Simulation summary

When AlSnO₄B [Pnma, no. 62] is calculated with a search for surface states (r2SCAN) (remark: may differ on a face or cut of like energy), the computed extension of empty surface states into the gap from the conduction band edge is 0.00 eV, the computed extension of filled surface states into the gap from the valence band edge is 0.00 eV and the computed total extent of surface states into the band gap is 0.00 eV.
When AlInN₂ [Pna2₁, no. 33] is calculated with a search for surface states (r2SCAN) (remark: may differ on a face or cut of like energy), the computed extension of empty surface states into the gap from the conduction band edge is 0.22 eV, the computed extension of filled surface states into the gap from the valence band edge is 0.46 eV and the computed total extent of surface states into the band gap is 0.68 eV.